Calculated properties

compound	symmetry	case	functional	result
C14H12F2N4O4	Cc	-	r2SCAN+rVV10	effective mass of electrons 23.00 mₑ
LiBO2	Pna21, No. 33	temperature: 300	r2SCAN	phonon thermal conductivity κ_ph in the direction where it is highest, from the Boltzmann equation with r2SCAN at room temperature 38.70 W/m-K; r2SCAN-BTE orientationally averaged lattice thermal conductivity at room temperature in the isotopically pure limit 37.70 W/m-K; four-phonon (4ph) share of scattering among the phonons responsible for heat transport at room temperature from the Peierls–Boltzmann equation in r2SCAN 3.0 %; MFP below which phonons contribute 50% of κ_lat at room temperature (r²SCAN, BTE) 104.4 nm; lattice contribution to the thermal conductivity along a at room temperature (Boltzmann transport, r2SCAN functional) 32.63 W/m-K; b-axis lattice thermal conductivity at room temperature from the Boltzmann transport equation with r2SCAN 38.70 W/m-K
BaAu4Ge2	C2/m, No. 12	-	r2SCAN	enthalpy of formation -0.36 eV per atom
Cs2RbFeCl6	Fm-3m	-	HSE06	largest absolute integrated magnetization in any Fe atomic sphere 4.13 μB